| Formula | Space group | Method | Net spin moment (with spin-orbit coupling) [μB per formula unit] |
|---|---|---|---|
| cesium actinium plutonium oxide Cs2AcPu3O12 | C2/m | r2SCAN+U | 4.74 |
| Nb6PtSn | Pm-3 | r²SCAN | 0.58 |